DFT results

crystal, space group, system, theory, remark, result
GaAsSSe3, P1, -, TM, -, me* 0.54 m0
monoclinic C6H3FeN2O5, C2/c, -, r²SCAN+rVV10, -, largest local spin moment inside an integration sphere 3.90 μ_B; ΔE (lowest non-altermagnetic order minus lowest altermagnetic order) -14 meV per magnetic atom
trigonal AuAlBa2, P3m1, same cell size and shape as Ba2MgAu, r2SCAN, -, "phonon-induced electrical resistivity parallel to the basal plane at 300 K 173.5 micro-ohm cm; ρc (phonon-limited, 300 K) 170.0 micro-ohm cm; dimensionless electron–phonon coupling λel-ph 0.841; mean free path le of conduction electrons at 300 K 1.812 nm"
triclinic CoLaN3, P-1, -, r2SCAN, -, distance to the convex hull 36 meV per atom; cohesion energy 5.21 eV/atom; volumetric mass density 5.17 g/cm³
Ge2TeSe, Pm, electrons, r²SCAN+SOC, "The undoped crystal's own electrons and holes change the coefficient by 10 μV/K or more up to 10¹⁸ per cm³ at 300 K, up to 10¹⁹ at 600 K and up to 10²⁰ at 900 K, and the second set's often at heavier doping and lower temperature too. Those values, of which some even have their sign reversed, hang on the gap, and on giving electrons and holes the same relaxation time. r2SCAN usually makes a gap too narrow. HSE06 gives these bands a gap of 0.11 eV", "Seebeck coefficient (1e+18 cm⁻³ doping, 300 K) -78 μV K⁻¹; Seebeck coefficient (1e+19 cm⁻³ doping, 300 K) -174 μV K⁻¹; Seebeck coefficient (1e+20 cm⁻³ doping, 300 K) -80 μV K⁻¹; Seebeck coefficient (1e+21 cm⁻³ doping, 300 K) -34 μV K⁻¹"
Hf2FeIr, P4/mmm, -, r²SCAN+SOC, -, μ_orb of Fe (spins ∥ c) 0.035 μ_B; Fe orbital moment for magnetization along [110] 0.021 μ_B; Ir orbital moment for magnetization along [110] 0.037 μ_B
Na3CrCl6, P-31c, at 300 K, r²SCAN+U, -, frequency below which phonons contribute 50% of κL in 100 nm grains 35 cm^-1; frequency below which phonons contribute 90% of κL in 100 nm grains 131 cm^-1
CuAu6Al2, Fmmm, -, r2SCAN, -, reflectivity (450 nm) 57 %; reflectivity (550 nm) 70 %; reflectivity (633 nm) 78 %; reflectivity (650 nm) 79 %